Simulation summary

Task: estimate the r²SCAN+rVV10 result for Sm6Ni15Sb10 (P63/m).
Answer: resistivity times mean free path 26.1 10⁻¹⁶ Ω m², resistivity times mean free path, along the best axis 12.6 10⁻¹⁶ Ω m², resistivity times mean free path, along the worst axis 55.7 10⁻¹⁶ Ω m², spin polarisation of the current, negative for the minority spin 0.00 % and ratio of the highest to the middle plasma frequency 2.3